Within PET-MAD-S 1.6 (machine-learned potential), AlKSeTe (I212121, No. 24) is found to have an E_form of -1.1 eV/atom.
Within r2SCAN+rVV10, a sheet of W2SeTe3 (P2/m) (1 layer) is found to have an E_form of -0.1 eV/atom.